DFT results

With r2SCAN, we obtain for SnGeTe4 in I-4 (remark: doubtful: it relaxed to a cell whose proportions differ from the given one's by over 8%) a unit cell volume (12 atoms) of 456.9 Å³.

Calculations on CuVO3 in Im-3 with PBEsol yield a unit cell volume (40 atoms) of 370.7 Å³.

Calculations on In₈PAs₆Sb in R3m, #160 with PBEsol yield a unit cell volume (hexagonal axes) of 1373 Å³ and a number of formula units Z of 3.

Calculations on Sn₂Pb₃STe₄ in C2/m, #12 with PBEsol yield a unit cell volume of 616.3 Å³, a number of formula units Z of 2 and a volume per atom of 30.82 Å³.

Calculations on Mg2GeSe4 in Pnma with r2SCAN+rVV10 yield a unit cell volume of 662.5 Å³, a number of atoms in the cell of 28 and a volume per atom of 23.66 Å³.

With r2SCAN, we obtain for BaRhSiN in P4/nmm, #129 a unit cell volume of 147.4 Å³ and a number of formula units Z of 2.

With MACE-MPA-0 (machine-learned potential), we obtain for the tungsten molybdenum nitride W₃Mo₅N₈ in P-6m2, #187 a unit cell volume of 158.8 Å³ and a number of formula units Z of 1.

With PBEsol, we obtain for the tantalum chromium aluminum carbide TaCrAlC in P-3m1, #164 a unit cell volume of 100.5 Å³ and a number of atoms in the cell of 8.

With r2SCAN+U, we obtain for the lanthanum copper chromium oxide LaCu₃Cr₄O₁₂ in Im-3, #204 a unit cell volume (40 atoms) of 392.0 Å³ and a volume per atom of 9.800 Å³.

With r2SCAN, we obtain for the Hf-Nb-Sn compound HfNbSn in I4mm, #107 a unit cell volume of 121.9 Å³, a number of atoms in the cell of 6 and a volume per atom of 20.31 Å³.

With r2SCAN+rVV10, we obtain for CsLuCdTe3 in Cmcm a unit cell volume of 866.4 Å³ and a number of atoms in the cell of 24.

Calculations on the chromium germanide CrGe in P2₁3, #198 with HSE06 (remark: doubtful) yield a unit cell volume (Z = 4) of 128.5 Å³.